According to r²SCAN+U, trivanadium pentoxide (P-1, No. 2) has a phonon free energy at 50 K of 72 meV atom⁻¹, a phonon free energy at 100 K of 72 meV atom⁻¹, a phonon free energy at 200 K of 66 meV atom⁻¹, a phonon free energy at 298 K of 54 meV atom⁻¹, a phonon free energy at 600 K of -20 meV atom⁻¹ and a phonon free energy at 1000 K of -172 meV atom⁻¹. According to r²SCAN+U, Ca2MoO4 (Pbca, No. 61) has a phonon free energy at 50 K of 61 meV atom⁻¹, a phonon free energy at 100 K of 59 meV atom⁻¹, a phonon free energy at 200 K of 51 meV atom⁻¹, a phonon free energy at 298 K of 34 meV atom⁻¹, a phonon free energy at 600 K of -54 meV atom⁻¹ and a phonon free energy at 1000 K of -227 meV atom⁻¹. At the r²SCAN+rVV10 level, CdCsErTe3 (Cmcm, No. 63) shows a phonon free energy at 50 K of 15 meV atom⁻¹, a phonon free energy at 100 K of 5 meV atom⁻¹, a phonon free energy at 200 K of -28 meV atom⁻¹, a phonon free energy at 298 K of -74 meV atom⁻¹, a phonon free energy at 600 K of -258 meV atom⁻¹ and a phonon free energy at 1000 K of -562 meV atom⁻¹. According to r²SCAN+rVV10, BiSiTe3 (R-3) has a phonon free energy at 50 K of 24 meV atom⁻¹, a phonon free energy at 100 K of 16 meV atom⁻¹, a phonon free energy at 200 K of -13 meV atom⁻¹, a phonon free energy at 298 K of -53 meV atom⁻¹, a phonon free energy at 600 K of -219 meV atom⁻¹ and a phonon free energy at 1000 K of -498 meV atom⁻¹. At the r²SCAN+rVV10 level, BaSrVS4 (P21/m) shows a phonon free energy at 50 K of 33 meV atom⁻¹, a phonon free energy at 100 K of 29 meV atom⁻¹, a phonon free energy at 200 K of 8 meV atom⁻¹, a phonon free energy at 298 K of -23 meV atom⁻¹, a phonon free energy at 600 K of -160 meV atom⁻¹ and a phonon free energy at 1000 K of -401 meV atom⁻¹. At the r²SCAN level, B2Na3O6Sc (P21/c, No. 14) shows a phonon free energy at 50 K of 84 meV atom⁻¹, a phonon free energy at 100 K of 82 meV atom⁻¹, a phonon free energy at 200 K of 73 meV atom⁻¹, a phonon free energy at 298 K of 56 meV atom⁻¹, a phonon free energy at 600 K of -27 meV atom⁻¹ and a phonon free energy at 1000 K of -190 meV atom⁻¹. At the r²SCAN level, InO(OH) (Pmn21) shows a phonon free energy at 50 K of 123 meV atom⁻¹, a phonon free energy at 100 K of 122 meV atom⁻¹, a phonon free energy at 200 K of 115 meV atom⁻¹, a phonon free energy at 298 K of 102 meV atom⁻¹, a phonon free energy at 600 K of 33 meV atom⁻¹ and a phonon free energy at 1000 K of -107 meV atom⁻¹.